First-principles data

crystal; symmetry; method; result
Cr₂NiGe; P4/mmm; r²SCAN; atomic volume 11.6 A^3/atom
LaRhIn; P-62m; r²SCAN; "bare intraband plasma frequency ħω_p 3.18 eV; smallest eigenvalue of the unscreened plasma frequency tensor 2.76 eV; energy of the lowest-lying plasmon 12.30 eV; solar absorptance of an opaque sample 42 %; T_vis of a 10 nm film 23 %; width of the hyperbolic frequency range 0.00 eV"